Computed values

When olivine-type lithium tetraiodozincate is calculated with r2SCAN+rVV10 and r2SCAN, the electron–LO-phonon coupling constant αe is 2.35, the polaron binding energy E_pol (electron) is 73 meV, the electron polaron mass is 1.0 m_0, the αh is 4.12, the h⁺ polaron binding energy is 131 meV and the polaron mass for holes is 8.6 m_0.
When Ti4B2N (C2/m) is calculated with DFT-HSE06, the bulk modulus calculated with the HSE06 hybrid functional is 214 GPa, the shear modulus (HSE06) is 178 GPa and the elastic modulus E at the HSE06 level is 418 GPa.
When La5As4Te (Immm) is calculated with r2SCAN+rVV10, the ρλ figure of merit along the worst transport axis is 52.4 ×10⁻¹⁶ Ω m².
We ran r2SCAN+rVV10 on the Fm-3m Ag(111)/P2/c ScTaO4(110) interface, lattice match 2 and found that its shortest interatomic distance across the interface is 2.38 Å and its interface dipole Δ is 0.434 eV.
When Ba2PdNiSb2 (P-6m2) (+2.4% isotropic strain within the (0001) plane) is calculated with PBEsol+DMFT, the largest screened d-shell local moment in the paramagnetic phase is 0.780 Bohr magnetons and the largest instantaneous d-electron local moment is 1.020 Bohr magnetons.
When p-type conduction in Ag2AuAlF6 (C2/m) is calculated with HSE06 + spin-orbit coupling, the S at carrier concentration 1e+18 cm⁻³ and T = 900 K is 838 μV K⁻¹, the S at carrier concentration 1e+19 cm⁻³ and T = 900 K is 640 μV K⁻¹, the S at carrier concentration 1e+20 cm⁻³ and T = 900 K is 441 μV K⁻¹ and the S at carrier concentration 1e+21 cm⁻³ and T = 900 K is 240 μV K⁻¹.
We ran DFT-PBEsol on SrYScTe4 (P2/m) and found that its frequency of the lowest Γ-point optical mode (negative values denote imaginary frequencies) is 45.27 cm^-1.
We ran r2SCAN+rVV10 on Ge(SO4)2 (germanium(IV) sulfate) (C2/c) and found that its cell volume per atom is 13 Å³ per atom.
We ran r2SCAN shifted to the HSE06 gap on ZnAlCrS4 (Imma) and found that its computed optical absorption onset relative to Eg is 0.28 eV, its lowest photon energy with direct absorption coefficient α_dir ≥ 10 μm⁻¹ is 3.26 eV, its direct contribution to the absorption coefficient at 589 nm is 0.00 per μm and its ideal solar cell efficiency η (thickness L = 0.5 μm, direct absorption) is 5.9 %.
When MgSc2I6 (C2/m) is calculated with r2SCAN+rVV10, the Bader volume averaged over Mg sites is 6.4 Å³, the Bader volume averaged over Sc sites is 13.4 Å³ and the Bader volume averaged over I sites is 45.0 Å³.
When TiIr2Al3 (Pmc21) is calculated with DFT-r2SCAN, the interband ε2 at 0.5 eV is 24, the interband ε2 at 0.75 eV is 33, the interband ε2 at 1 eV is 25, the interband ε2 at 1.25 eV is 27, the interband ε2 at 1.5 eV is 23 and the interband ε2 at 2 eV is 19.
We ran r2SCAN shifted to the HSE06 gap on CaFe2O4-type monocalcium gallate and found that its long-wavelength limit of the optical refractive index n∞ is 1.92, its high-frequency dielectric constant ε∞ is 3.68, its refractive index at 589 nm is 1.94, its long-wavelength Δn is 0.027, its Δn(589 nm) is 0.027 and its Abbe value is 50. When CaGa2O4 (phase not stated) is measured, the refractive index is 1.778 (at 589 nm, greatest principal value).
When Cs2GdScS4 (P-3m1) is calculated with r2SCAN+rVV10, the electron effective mass for density of states calculations is 1.3 m_0, the effective conduction band density of states (300 K) is 3.8e+19 cm⁻³, the E(next same-spin CB) − E(lowest CB) is 0.01 eV, the hole effective mass is 2.0 m_0, the hole density-of-states effective mass is 5.4 m_0 and the effective DOS Nv (T = 300 K) is 3.2e+20 cm⁻³.
We ran r2SCAN+rVV10 on Mg2Al2S5 (P-3m1) and found that its ρ is 2.44 g/cc, its E_compound − E_competing phases is 29 meV atom⁻¹ and its cohesion energy is 4.39 eV per atom.
When a Br substitutional on Se (Br_Se) in 2H-molybdenum(IV) selenide is calculated with r2SCAN+rVV10 with HSE06 band edges (remark: The perfect crystal gains by a distortion that a defect or a carrier set off in another calculation, so it is probably unstable at 0 K, and these numbers are for the undistorted form), the E_ZPL (hole capture, initial charge 0) is 0.96 eV, the lattice reorganization energy λ (h⁺ capture, initial q = 0) is 0.11 eV, the mean phonon energy of the q → q + 1 hole-capture transition with q = 0 is 26 meV, the lower bound on the Huang–Rhys factor S for hole capture in charge state 0 is 4.2, the ΔEb (classical, nonradiative hole capture, q = 0) is 1.64 eV and the PL peak position for radiative hole capture by the 0 charge state is 0.85 eV.
We ran r2SCAN+U on ThVO3 (Pnma) and found that its incompressibility is 174 GPa.
When Si0.67N0.33 glass (density 2.591 g/cm³) is calculated with r2SCAN+rVV10 (remark: a learned potential made the glass), the elastic modulus is 166.564 GPa, the average number of nearest neighbors per atom is 3.650, the average distance between bonded atoms is 2.035 Å, the per-atom formation energy is -0.461 eV per atom and the pressure (p) is -2.045 GPa.
When C20H14F4I2N2O4 (P-1) is calculated with r2SCAN+rVV10, the 24 component of the elastic stiffness tensor in Voigt notation is -0.9 GPa, the 25 component of the elastic stiffness tensor in Voigt notation is -1.9 GPa, the 26 component of the elastic stiffness tensor in Voigt notation is 1.0 GPa, the 34 component of the elastic stiffness tensor in Voigt notation is -12.3 GPa, the 35 component of the elastic stiffness tensor in Voigt notation is -6.7 GPa and the 36 component of the elastic stiffness tensor in Voigt notation is 4.6 GPa.
We ran r2SCAN shifted to the HSE06 gap on La2NBr2F (Ibam) and found that its long-wavelength limit of the optical refractive index n∞ is 2.12, its high-frequency dielectric constant ε∞ is 4.49, its refractive index at 589 nm is 2.18, its long-wavelength Δn is 0.060, its Δn(589 nm) is 0.070 and its Abbe value is 25.
When WMo (C2/m) is calculated with DFT-r2SCAN, the ε1 at 633 nm is 4.1 and the dielectric loss factor ε″ at 633 nm wavelength is 30.
When danburite (CaSi2B2O8) is calculated with DFT-r2SCAN, the incompressibility is 111 GPa. In the lab, it shows a bulk modulus of 113.6 GPa (danburite, single crystal, 298 K, pressure derivative fixed at 4, single-crystal X-ray diffraction).
We ran DFT-r2SCAN on a Rb2PtC2(11-20) slab (P-3m1) (Rb2PtC2-terminated, with Rb2PtC2 beneath) and found that its energy of occupied surface states above the valence band maximum is 0.48 eV and its directionally averaged tensile surface stress is 0.0 N/m.
When CoZn8 (I4/mmm) is calculated with DFT-r2SCAN, the formation enthalpy is 0.0 eV per atom.
We ran DFT-r2SCAN on Li2PaPuO6 (R-3) and found that its local magnetic moment on Pu is 2.73 Bohr magnetons.
When P4/nmm ZrSiSe(001) on I4/mmm VNi3(001) is calculated with r2SCAN+rVV10, the interfacial work of separation is 2.12 J m-2, the shortest interatomic distance across the interface is 2.48 Å and the work function of the film minus that of the substrate is 0.242 eV.
When electrons in CaLaBiTe (R3m) is calculated with r2SCAN + spin-orbit coupling (remark: The undoped crystal's own electrons and holes change the coefficient by 10 μV/K or more up to 10¹⁸ per cm³ at 300 K, up to 10¹⁹ at 600 K and up to 10²⁰ at 900 K, and the second set's often at heavier doping and lower temperature too. Those values hang on the gap, and on giving electrons and holes the same relaxation time. r2SCAN usually makes a gap too narrow. HSE06 gives these bands a gap of 0.14 eV), the S at carrier concentration 1e+18 cm⁻³ and T = 300 K is -239 μV K⁻¹, the S at carrier concentration 1e+19 cm⁻³ and T = 300 K is -268 μV K⁻¹, the S at carrier concentration 1e+20 cm⁻³ and T = 300 K is -108 μV K⁻¹ and the S at carrier concentration 1e+21 cm⁻³ and T = 300 K is -28 μV K⁻¹.
We ran DFT-r2SCAN on Ca3Mg2Zn7 (R-3m) and found that its ε1 at 633 nm is -15 and its dielectric loss factor ε″ at 633 nm wavelength is 13.
We ran r2SCAN shifted to the HSE06 gap on Ba2TaO3N (Cmcm) and found that its refractive index at 589 nm for light polarized along a is 2.24, its n (E ∥ b, λ = 589 nm) is 2.36 and its refractive index along the c axis at 589 nm is 2.72.
We ran r2SCAN+U on Ba(VO)2(HSeO3)2(SeO3)2 (P21/c) and found that its per-atom electron population of the occupied Se(4p) states is 2.0, its band center ε_4p − E_VBM of occupied Se states is -6.01 eV, its per-atom electron population of the occupied O(2p) states is 4.8 and its band center ε_2p − E_VBM of occupied O states is -3.87 eV.
We ran DD-RSH-CAM on a N vacancy (V_N) in hexagonal boron nitride (remark: The perfect crystal gains by a distortion that a defect or a carrier set off in another calculation, so it is probably unstable at 0 K, and these numbers are for the undistorted form) and found that its (+/0) level relative to the valence band maximum is 4.08 eV, its donor ionization energy (+/0) is 2.02 eV, its acceptor ionization energy (0/−) is 5.12 eV and its (0/−) level's depth below the conduction band minimum is 0.97 eV.
When NaCuHfTe2S (Cmcm) is calculated with DFT-r2SCAN, the magnitude of e²qQ/h at the Cu site is 13.9 MHz, the highest-frequency Cu NQR line is 7.74 MHz, the electric field gradient Vzz at Hf is -6.73 ×10²¹ V/m², the η of the EFG at Hf is 0.07, the magnitude of e²qQ/h at the Hf site is 549 MHz and the highest-frequency Hf NQR line is 118 MHz.
We ran r2SCAN+rVV10 on K3AcPu2Te6 (C2/m) and found that its mean atoms-in-molecules (AIM) charge on K is 0.80 e, its mean atoms-in-molecules (AIM) charge on Ac is 1.91 e, its mean atoms-in-molecules (AIM) charge on Pu is 1.64 e and its mean atoms-in-molecules (AIM) charge on Te is -1.26 e.